Compound & Symmetry & Case & Method & Remark & Result & lab value \\
\hline
Fe10OF19 & Amm2, No. 38 & - & HSE06 hybrid DFT & - & largest magnitude of the magnetisation integrated over one Fe-centred atomic sphere 3.89 Bohr magnetons; largest magnitude of the magnetisation integrated over one O-centred atomic sphere 0.13 Bohr magnetons & - \\
CaAsP2 & P-1, No. 2 & - & r2SCAN meta-GGA & - & atomic volume 21.3 Å³ per atom & - \\
γ′-Cu3Al(100)/rutile CoF2(100) interface & - & - & r²SCAN+rVV10 & this method failed a lab check: work of separation & work of separation 1.10 J/m^2 & - \\
PaPu2O8 & P1, No. 1 & - & r2SCAN meta-GGA & - & E_form -3.07 eV per atom & - \\
PbSH2 & Cm, No. 8 & - & mTASK & - & calculated Eg^dir 3.763 eV & - \\
inverse spinel Mg2TiO4 & Imma, No. 74 & -1.5% equibiaxial strain in (001) & DFT (PBEsol) & - & length of lattice vector a 5.840 Å; unit cell dimension b 5.871 Å; cell parameter along the c axis 8.616 Å; D_calc 3.608 g/cc; ⟨dNN⟩ 1.963 Å; shortest Ti–X distance (X in the first shell) 1.928 Å & unstrained Mg2TiO4 (Fd-3m): density 3.53 g/cm³ (298 K) \\
Sc3InS & Pm-3m & - & r2SCAN meta-GGA & - & scandium 3d occupation number per atom 2.0; scandium 3d band centre (filled states only, Fermi level at zero) -2.16 eV; indium 5s occupation number per atom 1.3; indium 5s band centre (filled states only, Fermi level at zero) -5.71 eV; indium 5p occupation number per atom 2.8; indium 5p band centre (filled states only, Fermi level at zero) -1.87 eV & - \\
columbite-type ZnV2O6 & - & vanadium-on-zinc antisite & DD-RSH-CAM & - & (+3/+2) triple donor level above the valence band 1.33 eV; (+3/+2) triple donor level below the conduction band 2.86 eV & - \\
Cu2CdSiSe4 & Pmn21, No. 31 & Cr_Cu, in the growth limit that most favours this defect & r²SCAN with HSE06 band edges & - & formation energy in the +1 charge state with the Fermi level at the valence band maximum 0.72 eV; formation energy in the 0 charge state with the Fermi level at the valence band maximum 1.53 eV & - \\
RaN4 & Pnma, No. 62 & - & r2SCAN meta-GGA & - & difference in reflectivity between polarization directions at a wavelength of 532 nm 30 points & - \\
ScCoZn2 & Cmcm, No. 63 & - & r2SCAN meta-GGA & - & magnitude of the Co quadrupole coupling constant 34.6 MHz; maximum cobalt nuclear quadrupole resonance (NQR) frequency 7.37 MHz; Vzz(Zn) -3.54 ×10²¹ V/m²; (Vxx − Vyy)/Vzz at the Zn site 0.19; magnitude of the Zn quadrupole coupling constant 10.4 MHz; maximum zinc nuclear quadrupole resonance (NQR) frequency 3.11 MHz & - \\
layered double perovskite La2CuSnO6 & - & - & r2SCAN meta-GGA & - & D_calc 7.07 g/cc; ΔE vs. competing phases 19 meV per atom; cohesive energy 5.82 eV per atom & - \\
Sr2CaBr6 & P42/mnm, No. 136 & - & r²SCAN with spin–orbit coupling & - & r2SCAN+SOC band gap 5.17 eV & - \\
Al3NPAs & Imm2 & - & PET-MAD-S 1.6 (machine-learned potential) & - & E_form -0.69 eV per atom & - \\
BaPdTe & F-43m, No. 216 & - & r²SCAN-L & - & E_form -1.11 eV per atom & - \\
La4AsSe7 & P-4m2, No. 115 & - & DFT (PBEsol) & - & D_calc 6.644 g/cc; ⟨dNN⟩ 2.986 Å; length of lattice vector a 4.128 Å; cell parameter along the c axis 17.35 Å; mean distance between the Se site and its first-shell neighbors 3.038 Å & - \\
MgCu6Al & P-6m2, No. 187 & Zn_Al, 1 of 6 replaced & r2SCAN meta-GGA & - & substitution energy 0.58 eV & - \\
HfPt & P4/nmm & - & SOGGA & - & lowest optical phonon frequency at Γ (imaginary shown as negative) 72.90 cm-1 & - \\
Rh3PdSn2 & Pmc21, No. 26 & 119Sn Mössbauer spectrum & r2SCAN meta-GGA & - & mean IS (vs. CaSnO3 or SnO2) 1.42 mm/s & - \\
ScInZr2C4 & Cmmm & - & rMS-RPBEl & - & E_form -0.07 eV per atom & - \\
Mg2Pb2SSe3 & P3m1 & - & HISS & - & calculated Eg^dir 2.371 eV; orientationally averaged effective hole mass (harmonic average) 0.989 m0 & - \\
Tl2MnSnTe4 & I-42m, No. 121 & +2% equibiaxial strain in (001) & TPSS & - & calculated bandgap energy 0.68 eV & - \\
Li5In4 & P-3m1 & - & r2SCAN meta-GGA & - & In 5s PDOS at EF (states/eV/In atom) 0.032; In 5p PDOS at EF (states/eV/In atom) 0.28 & - \\
Mg3Al14O24 & Cm, No. 8 & - & r2SCAN meta-GGA & - & electron band mass 0.41 m0 & - \\